Simulation summary

BaHfN₂ (P4/nmm, No. 129)
functional: PBE
unit cell volume (8 atoms): 145.4 Å³

Ba(O2)3 (C2/c)
functional: r2SCAN
cell volume V: 455.6 Å³
number of atoms in the cell: 28

Zr₄CN₃ (P6₃/mmc, No. 194)
functional: r2SCAN
unit cell volume: 196.8 Å³
number of formula units Z: 2
volume per atom: 12.30 Å³

ScAlN₂ (R3̄m, No. 166)
functional: PET-MAD-S 1.6 (machine-learned potential)
unit cell volume (hexagonal axes, 24 atoms): 234.1 Å³
volume per atom: 9.753 Å³

Ba₂GaN₂ (I4/mmm, No. 139)
functional: optB86b-vdW
unit cell volume (Z = 2): 221.4 Å³

ZrSnTe (P4/nmm, No. 129)
functional: r2SCAN
cell volume V (6 atoms): 147.3 Å³

HgMo₃Te₂Se₄ (P6̄m2, No. 187)
functional: r2SCAN+rVV10
volume of the unit cell: 240.9 Å³
number of atoms in the cell: 10

Ta₂Co (I4/mcm, No. 140)
functional: HSE06
volume of the unit cell (Z = 4): 182.9 Å³

Ni3SbO6 (P1)
functional: r2SCAN+U
unit-cell volume: 102.6 Å³
number of atoms in the cell: 10

B8 BeSe
functional: GFN1-xTB (tight binding)
volume of the conventional unit cell (Z = 2): 60.55 Å³

InGaAl₂O₆ (R3, No. 146)
functional: PBEsol
unit cell volume (hexagonal axes): 291.3 Å³
number of formula units Z: 3

Xe (Fmmm, No. 69)
functional: PBEsol+D3
unit cell volume: 482.7 Å³
number of atoms in the cell: 8

SrCo₂Ge₂ (I4/mmm, No. 139)
functional: PET-MAD-S 1.6 (machine-learned potential)
unit cell volume: 174.1 Å³
number of atoms in the cell: 10
volume per atom: 17.41 Å³

Ba₂Pd₂Ag (C2/m, No. 12)
functional: PET-OMAD-S (machine-learned potential)
unit cell volume: 256.1 Å³
number of atoms in the cell: 10
volume per atom: 25.61 Å³

Cu₂HgSnSeS₃ (Cm, No. 8)
functional: SOGGA
unit cell volume: 341.8 Å³
number of formula units Z: 2
volume per atom: 21.36 Å³

TiCl₃ (P6₃/mcm, No. 193)
functional: PBE
unit-cell volume (Z = 2): 250.7 Å³